Simulation summary

formula	symmetry	case	functional	remark	result
ZrCs<sub>2</sub>Se<sub>3</sub>	Cmcm	holes	HSE06 + SOC	-	max. power factor/τ (T = 300 K) 16 ×10¹⁰ W/(m K² s); max. power factor/τ (T = 600 K) 31 ×10¹⁰ W/(m K² s); max. power factor/τ (T = 900 K) 41 ×10¹⁰ W/(m K² s)
Ba3Ga2Ge4O14	P321	electrons	r²SCAN + SOC	-	max. power factor/τ (T = 300 K) 2.5 ×10¹⁰ W/(m K² s); max. power factor/τ (T = 600 K) 6.9 ×10¹⁰ W/(m K² s); max. power factor/τ (T = 900 K) 13 ×10¹⁰ W/(m K² s)
AuCuTeSe<sub>3</sub>	P2<sub>1</sub>/m	conduction-band electrons	r²SCAN + SOC	The undoped crystal's own electrons and holes change the coefficient by 10 μV/K or more up to 10¹⁹ per cm³ at 300 K, up to 10²⁰ at 600 K and up to 10²⁰ at 900 K, and the second set's often at heavier doping and lower temperature too. Those values hang on the gap, and on giving electrons and holes the same relaxation time. r2SCAN usually makes a gap too narrow. HSE06 gives these bands a gap of 0.37 eV	max. power factor/τ (T = 300 K) 4.1 ×10¹⁰ W/(m K² s)
monoclinic sodium carbonate	-	holes	HSE06 + SOC	-	max. power factor/τ (T = 300 K) 11 ×10¹⁰ W/(m K² s); max. power factor/τ (T = 600 K) 23 ×10¹⁰ W/(m K² s); max. power factor/τ (T = 900 K) 28 ×10¹⁰ W/(m K² s)
CuGaSeS	Cc	holes	HSE06 + SOC	-	peak thermoelectric power factor per relaxation time at 300 K for a thermopower magnitude of 100 μV/K or more 9.7 ×10¹⁰ W/(m K² s)
BaTiAs<sub>2</sub>O<sub>8</sub>	C2/m	conduction-band electrons	HSE06 + SOC	-	max. power factor/τ (T = 300 K) 7.2 ×10¹⁰ W/(m K² s); max. power factor/τ (T = 600 K) 13 ×10¹⁰ W/(m K² s); max. power factor/τ (T = 900 K) 18 ×10¹⁰ W/(m K² s)
ordered GeTe<sub>0.25</sub>Se<sub>0.75</sub>	R3m	conduction-band electrons	r²SCAN + SOC	The undoped crystal's own electrons and holes change the coefficient by 10 μV/K or more up to 10¹⁸ per cm³ at 300 K, up to 10¹⁹ at 600 K and up to 10²⁰ at 900 K, and the second set's often at heavier doping and lower temperature too. Those values hang on the gap, and on giving electrons and holes the same relaxation time. r2SCAN usually makes a gap too narrow. HSE06 gives these bands a gap of 0.21 eV	peak thermoelectric power factor per relaxation time at 300 K for a thermopower magnitude of 100 μV/K or more 4.3 ×10¹⁰ W/(m K² s); peak thermoelectric power factor per relaxation time at 600 K for a thermopower magnitude of 100 μV/K or more 21 ×10¹⁰ W/(m K² s); peak thermoelectric power factor per relaxation time at 900 K for a thermopower magnitude of 100 μV/K or more 57 ×10¹⁰ W/(m K² s)
enargite-type copper selenophosphate	-	conduction-band electrons	r²SCAN + SOC	The undoped crystal's own electrons and holes change the coefficient by 10 μV/K or more up to 10¹⁸ per cm³ at 600 K and up to 10¹⁹ at 900 K, and the second set's often at heavier doping and lower temperature too. Those values hang on the gap, and on giving electrons and holes the same relaxation time. r2SCAN usually makes a gap too narrow. HSE06 gives these bands a gap of 1.02 eV	peak thermoelectric power factor per relaxation time at 300 K for a thermopower magnitude of 100 μV/K or more 6.3 ×10¹⁰ W/(m K² s)